formula	space group	theory	result
rhombohedral Al2PAs	R-3m	PET-OMAD-S (machine-learned potential)	volume of the conventional unit cell (hexagonal axes) 406.4 Å³; number of formula units Z 6
cubic TaK2Br6	Fm-3m	r2SCAN	cell volume V 1149 Å³; number of formula units Z 4